Simulation summary

- Cs2Mn(SO4)F3 (P2_1/c, #14): r²SCAN+U shifted to the HSE06 gap refractive index at 589 nm (at 32° from a) 1.55, refractive index at 589 nm (along b) 1.60, refractive index at 589 nm (at 35° from c) 1.61